Zr3Zn4 (I4/mmm) by DFT-r2SCAN → reflectivity for light of wavelength 450 nm 50 %, reflectivity for light of wavelength 550 nm 52 %, reflectivity for light of wavelength 633 nm 53 %, reflectivity for light of wavelength 650 nm 54 %
cubic Ni6GaGe (Fm-3m, No. 225) by DFT-r2SCAN → reflectivity for light of wavelength 450 nm 61 %, reflectivity for light of wavelength 550 nm 70 %, reflectivity for light of wavelength 633 nm 69 %, reflectivity for light of wavelength 650 nm 69 %
orthorhombic YZn4Si2 (Cmmm, No. 65) by DFT-r2SCAN → reflectivity for light of wavelength 450 nm 59 %, reflectivity for light of wavelength 550 nm 62 %, reflectivity for light of wavelength 633 nm 64 %, reflectivity for light of wavelength 650 nm 64 %
tetragonal LaYGa2 (P4/mmm, No. 123) by DFT-r2SCAN → reflectivity for light of wavelength 450 nm 61 %, reflectivity for light of wavelength 550 nm 64 %, reflectivity for light of wavelength 633 nm 62 %, reflectivity for light of wavelength 650 nm 61 %
Ni2ZnSi2 (P-3m1) by DFT-r2SCAN → reflectivity for light of wavelength 450 nm 50 %, reflectivity for light of wavelength 550 nm 48 %, reflectivity for light of wavelength 633 nm 46 %, reflectivity for light of wavelength 650 nm 46 %
hexagonal Ti3C2Bi (P6_3/mmc, No. 194) by DFT-r2SCAN → reflectivity for light of wavelength 450 nm 47 %, reflectivity for light of wavelength 550 nm 42 %, reflectivity for light of wavelength 633 nm 49 %, reflectivity for light of wavelength 650 nm 51 %
tetragonal V4Ni5 (I4/mmm, No. 139) by DFT-r2SCAN → reflectivity for light of wavelength 450 nm 63 %, reflectivity for light of wavelength 550 nm 65 %, reflectivity for light of wavelength 633 nm 63 %, reflectivity for light of wavelength 650 nm 63 %
LaYRh4Si4 (P4/mmm) by DFT-r2SCAN → reflectivity for light of wavelength 450 nm 42 %, reflectivity for light of wavelength 550 nm 49 %, reflectivity for light of wavelength 633 nm 52 %, reflectivity for light of wavelength 650 nm 53 %
BaAg2In5 (Immm) by DFT-r2SCAN → reflectivity for light of wavelength 450 nm 67 %, reflectivity for light of wavelength 550 nm 71 %, reflectivity for light of wavelength 633 nm 73 %, reflectivity for light of wavelength 650 nm 73 %
orthorhombic Y4Ni3Pt (Pmm2, No. 25) by DFT-r2SCAN → reflectivity for light of wavelength 450 nm 53 %, reflectivity for light of wavelength 550 nm 56 %, reflectivity for light of wavelength 633 nm 57 %, reflectivity for light of wavelength 650 nm 58 %
orthorhombic RhPt2 (Immm, No. 71) by DFT-r2SCAN → reflectivity for light of wavelength 450 nm 71 %, reflectivity for light of wavelength 550 nm 75 %, reflectivity for light of wavelength 633 nm 76 %, reflectivity for light of wavelength 650 nm 76 %
cubic Co5PdS8 (F-43m, No. 216) by DFT-r2SCAN → reflectivity for light of wavelength 450 nm 41 %, reflectivity for light of wavelength 550 nm 44 %, reflectivity for light of wavelength 633 nm 44 %, reflectivity for light of wavelength 650 nm 44 %
Hf4TaN4 (I4/m) by DFT-r2SCAN → reflectivity for light of wavelength 450 nm 56 %, reflectivity for light of wavelength 550 nm 62 %, reflectivity for light of wavelength 633 nm 60 %, reflectivity for light of wavelength 650 nm 60 %
monoclinic Sr2Au2In (C2/c, No. 15) by DFT-r2SCAN → reflectivity for light of wavelength 450 nm 58 %, reflectivity for light of wavelength 550 nm 62 %, reflectivity for light of wavelength 633 nm 69 %, reflectivity for light of wavelength 650 nm 69 %
cubic Hf (Im-3m, No. 229) by DFT-r2SCAN → reflectivity for light of wavelength 450 nm 30 %, reflectivity for light of wavelength 550 nm 34 %, reflectivity for light of wavelength 633 nm 54 %, reflectivity for light of wavelength 650 nm 58 %
Ca5Pd3 (I4/mcm) by DFT-r2SCAN → reflectivity for light of wavelength 450 nm 48 %, reflectivity for light of wavelength 550 nm 52 %, reflectivity for light of wavelength 633 nm 63 %, reflectivity for light of wavelength 650 nm 63 %
orthorhombic BaMg4Si2 (Cmmm, No. 65) by DFT-r2SCAN → reflectivity for light of wavelength 450 nm 61 %, reflectivity for light of wavelength 550 nm 58 %, reflectivity for light of wavelength 633 nm 57 %, reflectivity for light of wavelength 650 nm 55 %
tetragonal Zr3Mn2Ag (P4/mmm, No. 123) by DFT-r2SCAN → reflectivity for light of wavelength 450 nm 46 %, reflectivity for light of wavelength 550 nm 55 %, reflectivity for light of wavelength 633 nm 60 %, reflectivity for light of wavelength 650 nm 60 %
monoclinic Ca2GaBiP (P2_1/m, No. 11) by r2SCAN+rVV10 → reflectivity for light of wavelength 450 nm 35 %, reflectivity for light of wavelength 550 nm 36 %, reflectivity for light of wavelength 633 nm 37 %, reflectivity for light of wavelength 650 nm 38 %
orthorhombic NiGeSe (Pca2_1, No. 29) by DFT-r2SCAN → reflectivity for light of wavelength 450 nm 54 %, reflectivity for light of wavelength 550 nm 58 %, reflectivity for light of wavelength 633 nm 58 %, reflectivity for light of wavelength 650 nm 58 %
orthorhombic Sr3Ni3Zn (Cmcm, No. 63) by DFT-r2SCAN → reflectivity for light of wavelength 450 nm 50 %, reflectivity for light of wavelength 550 nm 50 %, reflectivity for light of wavelength 633 nm 52 %, reflectivity for light of wavelength 650 nm 53 %
monoclinic PtGeSe (P2_1/c, No. 14) by DFT-r2SCAN → reflectivity for light of wavelength 450 nm 51 %, reflectivity for light of wavelength 550 nm 51 %, reflectivity for light of wavelength 633 nm 51 %, reflectivity for light of wavelength 650 nm 50 %
rhombohedral Hf2SbTe2 (R-3m, No. 166) by r2SCAN+rVV10 → reflectivity for light of wavelength 450 nm 39 %, reflectivity for light of wavelength 550 nm 36 %, reflectivity for light of wavelength 633 nm 31 %, reflectivity for light of wavelength 650 nm 30 %
Sc7Sn3C2 (Cmmm) by DFT-r2SCAN → reflectivity for light of wavelength 450 nm 45 %, reflectivity for light of wavelength 550 nm 47 %, reflectivity for light of wavelength 633 nm 47 %, reflectivity for light of wavelength 650 nm 48 %
Hf2Rh3Ir3 (Pmmm) by DFT-r2SCAN → reflectivity for light of wavelength 450 nm 49 %, reflectivity for light of wavelength 550 nm 54 %, reflectivity for light of wavelength 633 nm 58 %, reflectivity for light of wavelength 650 nm 59 %
rhombohedral Ti2CTe (R3m, No. 160) by DFT-r2SCAN → reflectivity for light of wavelength 450 nm 42 %, reflectivity for light of wavelength 550 nm 45 %, reflectivity for light of wavelength 633 nm 46 %, reflectivity for light of wavelength 650 nm 47 %
tetragonal Ag2AuIn (I4/mmm, No. 139) by DFT-r2SCAN → reflectivity for light of wavelength 450 nm 82 %, reflectivity for light of wavelength 550 nm 83 %, reflectivity for light of wavelength 633 nm 80 %, reflectivity for light of wavelength 650 nm 79 %
tetragonal Ag2CuIn (I-4m2, No. 119) by DFT-r2SCAN → reflectivity for light of wavelength 450 nm 59 %, reflectivity for light of wavelength 550 nm 64 %, reflectivity for light of wavelength 633 nm 74 %, reflectivity for light of wavelength 650 nm 76 %
monoclinic Rb3Y2HfS6 (C2/m, No. 12) by r2SCAN+rVV10 → reflectivity for light of wavelength 450 nm 16 %, reflectivity for light of wavelength 550 nm 14 %, reflectivity for light of wavelength 633 nm 14 %, reflectivity for light of wavelength 650 nm 14 %
monoclinic Ba2GaBiAs (P2_1/m, No. 11) by r2SCAN+rVV10 → reflectivity for light of wavelength 450 nm 37 %, reflectivity for light of wavelength 550 nm 30 %, reflectivity for light of wavelength 633 nm 31 %, reflectivity for light of wavelength 650 nm 31 %
cubic ErH3 by DFT-r2SCAN → reflectivity for light of wavelength 450 nm 39 %, reflectivity for light of wavelength 550 nm 40 %, reflectivity for light of wavelength 633 nm 42 %, reflectivity for light of wavelength 650 nm 42 %
tetragonal CaLaPd5Sb2 (P4/mmm, No. 123) by DFT-r2SCAN → reflectivity for light of wavelength 450 nm 47 %, reflectivity for light of wavelength 550 nm 53 %, reflectivity for light of wavelength 633 nm 53 %, reflectivity for light of wavelength 650 nm 55 %